Simulation summary

With r2SCAN, we obtain for YFe2Ge2 (I4/mmm) a cell volume V (10 atoms) of 167.1 Å³.
Calculations on tetragonal TiCrN2 (I4_1/amd) with r2SCAN yield a cell volume V (16 atoms) of 147.4 Å³.
With r2SCAN, we obtain for cubic Ru2ZrHf (Fm-3m) a cell volume V of 273.3 Å³ and a number of formula units Z of 4.
Calculations on orthorhombic Ti2SnCaO6 (Pmm2) with PBEsol yield a cell volume V (10 atoms) of 129.0 Å³.
Calculations on orthorhombic CoFeY2 (Amm2) with r2SCAN yield a cell volume V (Z = 2) of 170.9 Å³.
With r2SCAN, we obtain for Ti2CoB6 (Pmma) a cell volume V of 147.8 Å³ and a number of atoms in the cell of 18.
With PBEsol, we obtain for MoRu2Ir2Al4 (P3m1) a cell volume V of 149.7 Å³ and a number of formula units Z of 1.
Calculations on cubic AlY3N4 (P-43m) with revPBE yield a cell volume V of 131.6 Å³ and a number of formula units Z of 1.